DFT results

RbNbS3 (Amm2) | PET-OMAD-S (machine-learned potential) | volume of the unit cell (Z = 2): 235.1 Å³
MgCuAgGeO₄ (No. 82) | DFT (PBEsol) | cell volume: 201.0 Å³ | number of atoms in the cell: 16
In₅GaN₆ (No. 156) | r2SCAN meta-GGA | conventional cell volume (Z = 1): 178.7 Å³
Ga2GeTe (R-3m) | PET-OMat-S (machine-learned potential) | volume of the conventional unit cell (hexagonal axes): 270.6 Å³ | number of atoms in the cell: 12
WZnAl₂ (No. 119) | SevenNet-0 (machine-learned potential) | unit cell volume: 117.9 Å³ | number of formula units Z: 2 | volume per atom: 14.74 Å³
LaCoC₂ (No. 38) | OFR2 | unit cell volume (8 atoms): 107.0 Å³
Au₅Cu (No. 123) | MS-PBEl | cell volume V (Z = 1): 96.57 Å³ | volume per atom: 16.09 Å³
Na₄CdO₃ (No. 9) | r2SCAN meta-GGA | cell volume: 506.2 Å³ | number of formula units Z: 4
Nb₃TeBr₇ (No. 156) | SevenNet-l3i5+D3(BJ) (machine-learned potential) | unit cell volume (Z = 1): 297.4 Å³
Tl₅I₅Cl (No. 12) | r2SCAN+rVV10 | unit cell volume (22 atoms): 886.2 Å³
Na₂Te₄O₉ (No. 2) | r2SCAN meta-GGA | volume of the unit cell: 469.2 Å³ | number of formula units Z: 2
Sn₂PbCdTe₄ (No. 65) | N12 | cell volume: 495.9 Å³ | number of atoms in the cell: 16